Formula  Space group  Theory  Result
LiCr(CN2)2  Pnnm  PBE  unit-cell volume (Z = 2) 165.3 Å³
MnNiSeTe  P3m1  LDA  unit cell volume 69.17 Å³; number of formula units Z 1
BaPbAl4O2(BO3)4  No. 2  r2SCAN  unit cell volume (48 atoms) 618.2 Å³
Cu3Mn3O8  P43212  r2SCAN+U  unit cell volume 571.8 Å³; number of formula units Z 4; volume per atom 10.21 Å³
Cd4S3Te  No. 12  PET-OMat-S (machine-learned potential)  conventional cell volume (16 atoms) 367.7 Å³; volume per atom 22.98 Å³
TaMoSe3Te  No. 156  vdW-DF2  conventional cell volume 154.6 Å³; number of formula units Z 1
GaAl3B2As6  No. 1  MACE-MPA-0 (machine-learned potential)  conventional cell volume 243.8 Å³; number of formula units Z 1
lanthanum aluminum germanide  No. 187  MS1  cell volume V 69.74 Å³; number of atoms in the cell 3; volume per atom 23.25 Å³
In2AlAs3  No. 156  LDA  conventional cell volume (Z = 1) 153.2 Å³
RbCd4As3  No. 166  r2SCAN+rVV10  unit cell volume (hexagonal axes, Z = 3) 641.5 Å³
WNbC2  No. 25  r2SCAN+SOC  conventional cell volume 43.87 Å³; number of atoms in the cell 4
H4SnNCl3  No. 146  PBEsol  volume of the conventional unit cell (hexagonal axes, 27 atoms) 505.9 Å³; volume per atom 18.74 Å³
Zr3Zn  Pm-3m  r2SCAN  volume of the unit cell (4 atoms) 81.89 Å³
NaPdPS4  No. 140  HSE06  cell volume V 687.2 Å³; number of formula units Z 4
A15 Ta3Au  -  vdW-DF-cx  volume of the unit cell 139.5 Å³; number of atoms in the cell 8; volume per atom 17.44 Å³
scandium disilicide  No. 63  OFR2  unit cell volume 200.1 Å³; number of atoms in the cell 12